## CuFeCr4Se8 (F-43m), at a temperature of 600 K
r2SCAN results
median free path (heat carriers): 69 nm
median speed (heat carriers): 2.4 km/s
median lifetime (heat carriers): 16 ps

## silver tetrathiotungstate (P-42m), at a temperature of 300 K
r2SCAN+rVV10 results
median free path (heat carriers): 24 nm
median speed (heat carriers): 2.0 km/s
median lifetime (heat carriers): 16 ps

## CaY2Te4 (P2/m), at 300 K
r2SCAN+rVV10 results
median free path (heat carriers): 26 nm
median speed (heat carriers): 1.6 km/s
median lifetime (heat carriers): 18 ps

## Y5AgSe8 (F-43m), at 300 K
r2SCAN+rVV10 results
median free path (heat carriers): 51 nm
median speed (heat carriers): 1.7 km/s
median lifetime (heat carriers): 22 ps

## Cu2GaAlS4 (I-42m), at a temperature of 600 K
r2SCAN results
median free path (heat carriers): 78 nm
median speed (heat carriers): 2.9 km/s
median lifetime (heat carriers): 26 ps

## SrNi2O4 (P21/m), at a temperature of 600 K
r2SCAN+U results
median free path (heat carriers): 6.7 nm
median speed (heat carriers): 2.9 km/s
median lifetime (heat carriers): 2.2 ps

## MgFe2O5 (Cmcm), at a temperature of 600 K
r2SCAN+U results
median free path (heat carriers): 12 nm
median speed (heat carriers): 3.6 km/s
median lifetime (heat carriers): 2.7 ps

## Cu3NbTeSe3 (R3m), at a temperature of 300 K
r2SCAN results
median free path (heat carriers): 69 nm
median speed (heat carriers): 1.9 km/s
median lifetime (heat carriers): 30 ps

## NaCa3RuO6 (R-3c), at 300 K
r2SCAN results
median free path (heat carriers): 23 nm
median speed (heat carriers): 3.6 km/s
median lifetime (heat carriers): 4.9 ps

## Ba3P6O6N8 (P-3), at a temperature of 600 K
r2SCAN results
median free path (heat carriers): 6.1 nm
median speed (heat carriers): 2.6 km/s
median lifetime (heat carriers): 3.7 ps

## Ba2CaIrO6 (Fm-3m), at a temperature of 300 K
r2SCAN results
median free path (heat carriers): 6.3 nm
median speed (heat carriers): 2.5 km/s
median lifetime (heat carriers): 3.9 ps

## Dy2O3 (P-3m1), at 300 K
r2SCAN results
median free path (heat carriers): 16 nm
median speed (heat carriers): 3.1 km/s
median lifetime (heat carriers): 5.7 ps